Simulation summary

| crystal | space group | theory | result |
|---|---|---|---|
| WMnGa4 | P6422 | DFT (r2SCAN) | volume of the unit cell 272.2 Å³; number of formula units Z 3; volume per atom 15.12 Å³ |
| hexagonal Ti6Ga2As | P-62m | PET-OMAD-S (machine-learned potential) | volume of the unit cell (Z = 1) 143.7 Å³ |
| monoclinic RbBeP | C2/m | r²SCAN+rVV10 | volume of the unit cell 290.5 Å³; number of atoms in the cell 12 |
| Sr3SiO | Pnma | MACE-MPA-0 (machine-learned potential) | volume of the unit cell (Z = 4) 512.8 Å³; volume per atom 25.64 Å³ |
| orthorhombic TaMoCo3Al3 | Pmm2 | EAM (force field) | volume of the unit cell 115.7 Å³; number of formula units Z 1 |
| Sr3PbO4 | Pm-3m | DFT-PBEsol | volume of the unit cell 135.3 Å³; number of formula units Z 1; volume per atom 16.91 Å³ |
| monoclinic Co3Ni3Sn4TeS3 | Cm | PET-OMAD-S (machine-learned potential) | volume of the unit cell 448.8 Å³; number of formula units Z 2; volume per atom 16.03 Å³ |
| orthorhombic MnFePtNi | Pmmm | MACE-MPA-0 (machine-learned potential) | volume of the unit cell (Z = 1) 52.45 Å³ |
| monoclinic GaAlSb2 | Cm | PET-MAD-S 1.6 (machine-learned potential) | volume of the unit cell (8 atoms) 233.9 Å³ |
| Fe3Co4Ga | P4/mmm | DFT (r2SCAN) | volume of the unit cell 91.73 Å³; number of atoms in the cell 8 |
| rhombohedral BaYbPBr | R3m | MACE-MPA-0+D3(BJ) (machine-learned potential) | volume of the unit cell (hexagonal axes, 12 atoms) 371.7 Å³; volume per atom 30.98 Å³ |
| tetragonal CaAuMgSi2 | I-4m2 | TPSS | volume of the unit cell (10 atoms) 194.5 Å³ |
| Ba3V2O8 | R-3m | AM05 | volume of the unit cell (hexagonal axes) 612.4 Å³; number of formula units Z 3 |
| rhombohedral LiICl2 | R-3m | DFT (LDA) | volume of the unit cell (hexagonal axes) 345.0 Å³; number of formula units Z 3 |
| cubic PdSn2 | Fm-3m | DFT (LDA) | volume of the unit cell (Z = 4) 266.2 Å³; volume per atom 22.19 Å³ |
| rhombohedral Ca2SSe | R3m | hybrid DFT (HSE06) | volume of the unit cell (hexagonal axes) 299.4 Å³; number of formula units Z 3 |
| monoclinic HfSn3S5Se3 | Pm | PBE+D3(BJ) | volume of the unit cell (Z = 1) 283.6 Å³ |
| Co2Si | Fm-3m | TM | volume of the unit cell 141.8 Å³; number of formula units Z 4 |
| orthorhombic CsPbBi | Cmc2_1 | DFT (r2SCAN) | volume of the unit cell 1071 Å³; number of formula units Z 8; volume per atom 44.63 Å³ |
| hexagonal Sb2Te | - | DFT (LDA) | volume of the unit cell 272.2 Å³; number of formula units Z 3 |
| Na2CuClBr2 | P3m1 | PBE+D3(BJ) | volume of the unit cell (Z = 1) 131.1 Å³ |
| trigonal Pd3P2S8 | P-3m1 | vdW-DF2 | volume of the unit cell 342.3 Å³; number of atoms in the cell 13 |
| La2Rh4FeP3 | P-4m2 | hybrid DFT (HSE06) | volume of the unit cell (Z = 1) 167.7 Å³ |
| tetragonal GeSc2Te4 | I-4m2 | PET-OMAD-S (machine-learned potential) | volume of the unit cell 391.8 Å³; number of formula units Z 2 |
| orthorhombic NbICl3 | Immm | r²SCAN+rVV10 | volume of the unit cell 566.0 Å³; number of atoms in the cell 20 |
| monoclinic AcSbS3 | P2_1/m | r²SCAN+rVV10 | volume of the unit cell (Z = 2) 258.3 Å³ |
| cubic Sr3V5O12 | Ia-3d | DFT (r2SCAN) | volume of the unit cell (160 atoms) 2056 Å³ |
| tetragonal Re2B | I4/mcm | DFT (LDA) | volume of the unit cell 134.1 Å³; number of atoms in the cell 12; volume per atom 11.17 Å³ |
| rock-salt ZrC | - | PET-OMAD-S (machine-learned potential) | volume of the unit cell (8 atoms) 101.7 Å³; volume per atom 12.72 Å³ |
| VMoCu2Al2 | P4mm | hybrid DFT (HSE06) | volume of the unit cell 82.60 Å³; number of formula units Z 1 |
| trigonal Al2AsSb | P3m1 | DFT (r2SCAN) | volume of the unit cell 104.3 Å³; number of atoms in the cell 4; volume per atom 26.07 Å³ |
| rhombohedral YTaC2 | R-3m | DFT (r2SCAN) | volume of the unit cell (hexagonal axes, 12 atoms) 157.8 Å³ |